Co2C (Pnnm)
functional: r²SCAN
vibrational contribution to the entropy at 50 K: 2.1 J/(mol K)
vibrational contribution to the entropy at 100 K: 12.6 J/(mol K)
vibrational contribution to the entropy at 200 K: 37.5 J/(mol K)
vibrational contribution to the entropy at 298 K: 58.5 J/(mol K)
vibrational contribution to the entropy at 600 K: 103.8 J/(mol K)
vibrational contribution to the entropy at 1000 K: 140.1 J/(mol K)
expt.: standard entropy 17.8 cal/(mol K) (orthorhombic, 298 K)

Ni3Pt5Si4 (I-42m)
functional: PBEsol+DMFT
γ: 14.09 mJ/(mol K²)